Simulation summary

Q: What does r²SCAN+D3(BJ) give for VPtHfS₆ in P3̄1m, #162 (remark: another spin order may be lower)?
A: The net moment is 1.00 μB/formula unit.

Q: What does HSE06+D3 give for stibioclaudetite (SbAsO₃)?
A: The magnetic moment per formula unit is 0.00 μB.

Task: estimate the GGA-PBEsol result for Co₃Mo in R3̄m, #166 (remark: other calculations of this phase find no net moment).
Answer: total magnetic moment 0.60 μB per formula unit

Task: estimate the r2SCAN meta-GGA result for Mo3CrC3 in Amm2.
Answer: total spin moment 0.09 μB/formula unit

Task: estimate the r2SCAN meta-GGA result for Na₂FeS₂O₈ in C2, #5.
Answer: magnetic moment 0.00 μB/formula unit

Q: What does HSE06+D3 give for Hg₃Se₂F₂ in I2₁3, #199?
A: The total magnetic moment is 0.00 μB per formula unit.

Q: What does r²SCAN+rVV10 give for Pt3Bi2 in R-3m?
A: The magnetic moment is 0.00 μB/formula unit.

Task: estimate the r2SCAN meta-GGA result for Mo₄Ti₃Li₃Si₄N₁₆ in P2/m, #10.
Answer: total magnetization per formula unit 0.00 μ_B

Task: estimate the r2SCAN meta-GGA result for Na2Ag2USe4 in C2/m.
Answer: magnetic moment 2.00 μB/formula unit

Task: estimate the HSE06 hybrid DFT result for AlZnLiSb₂ in P4̄m2, #115.
Answer: total magnetic moment 0.00 μB per formula unit

Q: What does PW91 give for PdCoPt3Ni3 in Pmm2 (remark: another spin order may be lower)?
A: The total spin moment per formula unit is 5.40 μB.

Task: estimate the r2SCAN meta-GGA result for ZnSrLi₂N₂ in R3̄m, #166.
Answer: total magnetic moment 0.00 μB per formula unit

Task: estimate the r2SCAN meta-GGA result for Ti₃GeSi₅ in C2, #5.
Answer: total magnetization per formula unit 0.00 μ_B

Task: estimate the HSE06+D3 result for Cd4TeS3 in Pmm2.
Answer: net magnetic moment 0.00 μB per formula unit

Task: estimate the r²SCAN+rVV10 result for RbInSb4 in C2.
Answer: total magnetic moment 0.00 μB per formula unit

Task: estimate the r²SCAN+rVV10 result for PtSbTe in Pbca, #61.
Answer: net moment 0.00 μB/formula unit